When MgRuF₆ (space group R3̄, no. 148) is calculated with DFT-r2SCAN, the isochoric specific heat at 298 K is 0.676 J/(g K).

We ran r2SCAN+rVV10 on amorphous Al62Hf38 oxide (remark: a learned potential made the glass) and found that its mean Born charge (Al) is 2.89 e, its mean Born charge (Hf) is 4.66 e and its mean Born charge (O) is -2.12 e.